First-principles data

Cs2YNpSe4 in P2/m, monoclinic / r²SCAN+rVV10 / energy above hull 3 meV/atom / cohesive energy 4.62 eV/atom / density 5.71 g/cm³
Ti2VCu in P4_2/mmc, tetragonal / rev-vdW-DF2+SOC / density of states within about 0.4 eV of the Fermi level 1.109 states/eV per atom
La2Si2O7 (001) covered by NdTe (100) / r²SCAN+rVV10 (remark: this method failed a lab check: work of separation) / work of separation 0.990 J/m²
Mg2Rh5ZnB2 in P4/mbm / DFT-r2SCAN / energy of formation -0.63 eV per atom
BaSn2Bi (210) in P4/mmm, tetragonal / r²SCAN+rVV10 / work function 3.26 eV
BiTiRuO6 (0001) in P312, trigonal / DFT-r2SCAN (remark: may be polar) / surface energy 1.20 J/m²
RbK3ZnSb2 in P63/mmc / r²SCAN+rVV10 shifted to the HSE06 gap / calculated onset above band gap 0.32 eV / onset of direct absorption at 10 per μm 2.21 eV / efficiency of an ideal solar cell 0.5 μm thick by direct absorption 20.4 %
MgPb4Se5 in C2/m, monoclinic / DFT-PBEsol / transverse speed of sound in a polycrystal 1.917 km/s / elastic Debye temperature 212.3 K
NbPd3Pt4 in I4/mmm, tetragonal / DFT-r2SCAN / bulk modulus 231 GPa
CrNpCl6 in C2/m, monoclinic / r²SCAN+U+rVV10 / net moment 0.88 μB per atom
Ba4CePd3O12 in C2/m, monoclinic / DFT-r2SCAN / volume 14.9 Å³ per atom
ScPtIn2 in I4/mmm, tetragonal / DFT (LDA) (remark: doubtful: it includes the strain energy of another functional's geometry) / energy of formation -0.63 eV per atom
HfZrO in P3m1, trigonal / DFT-r2SCAN / mean Bader basin volume (Hf) 18.6 Å³ / mean Bader basin volume (Zr) 16.2 Å³ / mean Bader basin volume (O) 11.0 Å³
RuCu4 in I4/mmm, tetragonal / PET-MAD-S 1.6 (machine-learned potential) / lowest optical phonon at the zone centre (negative if imaginary) 102.1 cm⁻¹
Tb3Ga5O12 in Ia-3d / DFT-PBEsol / volume 11.6 Å³ per atom
AlGaN2 (010) [wurtzite (10-10)] covered by V2B3 (010) / r²SCAN+rVV10 (remark: this method failed a lab check: work of separation) / work of separation 3.02 J/m²
UB4 in P4/mbm / PBE0 / spin moment of U 1.95 μB
V4SiC3 (10-10) in P6_3/mmc, hexagonal / DFT-r2SCAN / work function 4.19 eV
Ce2Ir7 in R-3m, rhombohedral / DFT-r2SCAN / shear modulus 85.3 GPa / Young's modulus 228 GPa / Poisson ratio 0.34 / density 17 g/cm³ / hydrostatic bulk modulus 234 GPa / universal anisotropy index 0.55
Tl(NO3)3·3H2O in R-3 / r²SCAN + spin-orbit coupling / r2SCAN gap with the coupling 2.91 eV
K2GeTe4 in P21/c / DFT-HSE06 / calculated band gap 1.71 eV
SnGe2Br6 in C2/m / EV93 (remark: doubtful) / hole mass (harmonic mean over directions) 1.792 m_e
SrIn in I4/mmm, tetragonal / DFT-r2SCAN / interband ε2 (3 eV) 7.2 / interband ε2 (5 eV) 4.7
Y5Si2As2 in Cmce, orthorhombic / DFT-r2SCAN / shear modulus 42.2 GPa / Young's modulus 107 GPa / Poisson ratio 0.27 / density 5.09 g/cm³ / hydrostatic bulk modulus 77.2 GPa / universal anisotropy index 1.0
InSnMoO6 in P42nm, at 300 K / r²SCAN+U / frequency below which heat is carried (50%) 75 cm-1 / frequency below which heat is carried (90%) 190 cm-1
Rb3RhO2 in P4_12_12, tetragonal, double counting: following, kelvin: 1200 / PBEsol+DMFT at 1200 K / magnetic ions' share of the states at the poorer edge of the gap by DMFT, taken as 0 if there is no gap or a wide band sets it 58 %
Gd3InN in Pm-3m, cubic / DFT-r2SCAN / nearest neighbours (Gd–N) 2.44 Å / nearest neighbours (Gd–In) 3.45 Å
Ba2CdUO6 in Fm-3m, cubic / r²SCAN + spin-orbit coupling / undoped carriers of each sign (900 K) 5.5e+16 per cm³
Ti8C5O3 in R-3m, rhombohedral / DFT-r2SCAN / field gradient Vzz (O) 0.66 ×10²¹ V/m² / field gradient's asymmetry (O) 0.27 / quadrupole coupling size (O) 0.408 MHz / highest NQR line (O) 0.121 MHz
Ti2PdAl in P4/mmm / DFT-r2SCAN / absorption of a small sphere in water (400 to 700 nm) 17 μm²/μm³ / absorption of a small sphere in water (700 to 1350 nm) 6.0 μm²/μm³
Sc4Co3Ag in P4/mmm, tetragonal / DFT-r2SCAN / electrons per atom (filled shells, Sc 3d) 2.0 / band centre from the Fermi level (filled shells, Sc 3d) -1.70 eV / electrons per atom (filled shells, Co 3d) 7.9 / band centre from the Fermi level (filled shells, Co 3d) -1.79 eV / electrons per atom (filled shells, Ag 4d) 9.8 / band centre from the Fermi level (filled shells, Ag 4d) -5.27 eV
Ba8Ag3Au2 in Cmmm, orthorhombic / DFT-r2SCAN / net spin moment (with spin-orbit coupling) 0.06 μB per formula unit